1. MgNbGe (P4/nmm): DFT (r2SCAN) unit cell volume (6 atoms) 112.0 Å³
2. Ta3N2 (R-3c): MACE-MPA-0 (machine-learned potential) unit cell volume (hexagonal axes, 30 atoms) 367.5 Å³
3. In2Mo5O10 (P-1): DFT (r2SCAN) unit cell volume 487.2 Å³, number of formula units Z 2
4. SnCSi (P-3m1): r2SCAN+SOC cell volume 104.5 Å³, number of atoms in the cell 6, volume per atom 17.41 Å³
5. CaSnS3 (Pnma): DFT (r2SCAN) conventional cell volume (Z = 4) 447.8 Å³
6. AsSbSe3 (Pnma): r2SCAN+D4 unit cell volume (20 atoms) 531.4 Å³
7. MoAl2B2 (Imm2): PET-MAD-S 1.6 (machine-learned potential) cell volume (10 atoms) 123.3 Å³, volume per atom 12.33 Å³
8. Zr4NbN4 (I4/m): DFT (r2SCAN) cell volume V (18 atoms) 234.2 Å³, volume per atom 13.01 Å³
9. Ga3BN2 (P21/c): hybrid DFT (HSE06) unit cell volume 363.8 Å³, number of atoms in the cell 24
10. MgZn2O3 (Cm): SevenNet-l3i5+D3(BJ) (machine-learned potential) unit-cell volume 289.8 Å³, number of formula units Z 4, volume per atom 12.07 Å³
11. CdHfO3 (R-3): hybrid DFT (HSE06) unit cell volume (hexagonal axes, Z = 6) 395.5 Å³
12. CuAlHfTiO6 (R3): MACE-MPA-0 (machine-learned potential) unit cell volume (hexagonal axes) 317.5 Å³, number of atoms in the cell 30